First-principles data

PET-OMAD-S (machine-learned potential) run on Cu4Ge2Se3S3 [Pm] finished: volume of the unit cell (12 atoms) = 245.5 Å³
hybrid DFT (HSE06) run on Ba2InSbO6 [Fm-3m] finished: volume of the unit cell (40 atoms) = 566.0 Å³, volume per atom = 14.15 Å³
hybrid DFT (HSE06) run on KRbS [Pnma] finished: volume of the unit cell (Z = 4) = 394.4 Å³, volume per atom = 32.87 Å³
DFT (r2SCAN) run on RuLaSbO [P4/nmm] finished: volume of the unit cell (8 atoms) = 161.7 Å³, volume per atom = 20.21 Å³
DFT-PBE run on antiperovskite AlGd3C finished: volume of the unit cell = 120.4 Å³, number of atoms in the cell = 5
PBE0 run on Cu2Sb (dicopper antimonide) [P4/nmm] finished: volume of the unit cell (Z = 2) = 98.40 Å³
OFR2 run on L12 SnPd3 [Pm-3m] finished: volume of the unit cell = 63.00 Å³, number of formula units Z = 1
DFT (r2SCAN) run on CsBF4 (caesium tetrafluoroborate) [I4_1/amd] finished: volume of the unit cell = 408.7 Å³, number of atoms in the cell = 24